Q: What does r2SCAN give for orthorhombic Gd4GaSbS9 (Aea2)?
A: The calculated least direct gap is 2.54 eV and the calculated band gap with spin-orbit coupling is 2.44 eV.
Experimentally, Gd4GaSbS9 (Aea2) has a band gap of 2.41 eV (orthorhombic).

Q: What does HSE06 give for monoclinic NiPdS4 (C2/c)?
A: The calculated least direct gap is 1.34 eV, the calculated band gap with spin-orbit coupling is 1.12 eV and the calculated least direct gap with spin-orbit coupling is 1.34 eV.

Task: estimate the HSE06 result for CaCuRhF6 (P42nm).
Answer: calculated least direct gap 1.70 eV and calculated band gap with spin-orbit coupling 1.70 eV

Task: estimate the HSE06 result for SrYCuSeS2 (Cmcm).
Answer: calculated least direct gap 2.27 eV and calculated band gap with spin-orbit coupling 2.10 eV

Task: estimate the HSE06 result for monoclinic CrTiBr6 (C2/c).
Answer: calculated least direct gap 2.18 eV

Task: estimate the r2SCAN result for monoclinic CaRuSiSe5 (Pc).
Answer: calculated least direct gap 0.64 eV

Task: estimate the HSE06 result for trigonal TlMgNpBr6 (P-31c).
Answer: calculated least direct gap 3.82 eV

Task: estimate the HSE06 result for rhombohedral ScGaO3 (R3m).
Answer: calculated least direct gap 4.82 eV and calculated band gap with spin-orbit coupling 4.82 eV

Q: What does r²SCANh give for monoclinic La3In5O12 (Pm)?
A: The calculated least direct gap is 3.38 eV, the calculated band gap with spin-orbit coupling is 3.37 eV, the density is 7.20 g/cm³ and the energy above competing phases is 40 meV/atom.

Task: estimate the HSE06 result for monoclinic C23H12OS2 (C2).
Answer: calculated least direct gap 1.33 eV and calculated band gap with spin-orbit coupling 1.29 eV

Task: estimate the HSE06 result for orthorhombic Zn2SbAs (P2_12_12_1).
Answer: calculated least direct gap 0.90 eV

Task: estimate the HSEsol result for tetragonal CsAg5Te3 (P4_2/mnm).
Answer: calculated least direct gap 0.53 eV

Task: estimate the HSE06 result for cubic MoSBr (F-43m).
Answer: calculated least direct gap 1.81 eV and calculated band gap with spin-orbit coupling 1.74 eV

Task: estimate the r²SCAN0 result for tetragonal CsAuCl3 perovskite (I4/mmm).
Answer: calculated least direct gap 2.48 eV

Task: estimate the HSE06 result for orthorhombic Cs2Ce2Se5 (Cmce).
Answer: calculated least direct gap 1.15 eV

Q: What does HSE06 give for monoclinic Rb2Pb3Br8 (C2/m)?
A: The calculated least direct gap is 3.96 eV, the calculated band gap with spin-orbit coupling is 3.38 eV and the calculated least direct gap with spin-orbit coupling is 3.45 eV.

Task: estimate the HSE06 result for monoclinic K2U2HfS6 (C2/m).
Answer: calculated least direct gap 0.54 eV

Q: What does HSE06 give for hexagonal CaNiO3 (P6_3mc)?
A: The calculated least direct gap is 3.20 eV and the calculated band gap with spin-orbit coupling is 2.95 eV.

Q: What does HSE06 give for tetragonal selenious anhydride (SeO2) (P4_2/mbc)?
A: The calculated least direct gap is 5.34 eV and the calculated band gap with spin-orbit coupling is 5.05 eV.

Task: estimate the HSE06 result for MnSbF4 (I41/amd).
Answer: calculated least direct gap 1.50 eV and calculated band gap with spin-orbit coupling 1.46 eV

Q: What does r²SCAN+rVV10 give for triclinic C8H12ClN3O (P-1)?
A: The calculated least direct gap is 3.90 eV.

Q: What does HSE06 give for orthorhombic Y2CuO4 (Cmce)?
A: The calculated least direct gap is 3.43 eV.

Q: What does HSE06 give for trigonal RaHfTeO6 (P-31c)?
A: The calculated least direct gap is 4.44 eV, the calculated band gap with spin-orbit coupling is 4.37 eV and the calculated least direct gap with spin-orbit coupling is 4.37 eV.

Q: What does r2SCAN give for monoclinic NaMg(SO4)F (C2/c)?
A: The calculated least direct gap is 6.70 eV.